tetragonal SiGeO4 (space group P-4m2, tetragonal) / rev-vdW-DF2 / unit cell volume 67.35 Å³ / number of formula units Z 1
InGa2Al3P6 (space group P3m1) / PET-OMat-S (machine-learned potential) / unit cell volume 260.9 Å³ / number of atoms in the cell 12
rhombohedral Ba2BiSbO6 / PBE+D3 / unit cell volume (hexagonal axes) 494.8 Å³ / number of formula units Z 3
rhombohedral NaFeSb2O6 (space group R3, rhombohedral) / HSE (remark: not the ground state) / unit cell volume (hexagonal axes) 427.5 Å³ / number of atoms in the cell 30 / volume per atom 14.25 Å³
orthorhombic HfSnO4 (space group Cmmm, orthorhombic) / r2SCANh / unit cell volume 147.1 Å³ / number of atoms in the cell 12
hexagonal NbVN2 (space group P-6, hexagonal) / r²SCAN / unit cell volume 116.7 Å³ / number of formula units Z 3
Ba2HgS5 (space group Pnma) / r2SCAN+D4 / volume of the unit cell 884.5 Å³ / number of atoms in the cell 32
orthorhombic YAlGe (space group Cmcm, orthorhombic) / r2SCAN+D3(BJ) / unit cell volume (12 atoms) 265.8 Å³ / volume per atom 22.15 Å³
trigonal SiGe5C6 (space group P31m, trigonal) / GGA-PBEsol / cell volume 144.8 Å³ / number of atoms in the cell 12
Li2AuI (space group Fm-3m) / SevenNet-l3i5 (machine-learned potential) / conventional cell volume 346.4 Å³ / number of atoms in the cell 16
orthorhombic Si5CGe4 (space group Imm2, orthorhombic) / GFN1-xTB (tight binding) / cell volume (Z = 2) 401.5 Å³
D024 HfPd3 (space group P63/mmc) / rev-vdW-DF2 / unit cell volume (16 atoms) 252.8 Å³
Cu2PbO2 (space group C2/c) / GGA-PBEsol / unit cell volume 291.6 Å³ / number of atoms in the cell 20 / volume per atom 14.58 Å³
orthorhombic Ga5AlP2As4 (space group Pmm2, orthorhombic) / r²SCAN / unit cell volume (12 atoms) 262.7 Å³ / volume per atom 21.89 Å³
tetragonal CaTiCu2Ge (space group I-4m2, tetragonal) / HSE / unit-cell volume (Z = 2) 178.9 Å³
delafossite YCuO2 (space group R-3m, rhombohedral) / optB86b-vdW / volume of the conventional unit cell (hexagonal axes, 12 atoms) 184.1 Å³
La2MgO4 (space group Cmce) / HSE / cell volume V (28 atoms) 383.3 Å³
B3Al3P2Sb4 (space group P3m1) / GGA-PBEsol / conventional cell volume 228.3 Å³ / number of formula units Z 1 / volume per atom 19.03 Å³
monoclinic Rb2Mn3SnAs4 (space group Cm, monoclinic) / r2SCAN+rVV10 / unit cell volume (20 atoms) 514.2 Å³
ZrSi3Ge4 (space group Pmm2) / PET-OMAD-S (machine-learned potential) / volume of the unit cell 183.8 Å³ / number of atoms in the cell 8
tetragonal LiCuSc2Se4 (space group I-42m, tetragonal) / sX-LDA / volume of the unit cell 391.1 Å³ / number of atoms in the cell 16 / volume per atom 24.45 Å³
La3ZrN4 (space group C2/m) / r²SCAN / volume of the unit cell 264.3 Å³ / number of formula units Z 2
trigonal BaSi2 (space group P-3m1, trigonal) / HSE / volume of the unit cell 76.10 Å³ / number of formula units Z 1
orthorhombic SrCu4Si (space group Cmmm, orthorhombic) / r²SCAN / unit cell volume 188.4 Å³ / number of atoms in the cell 12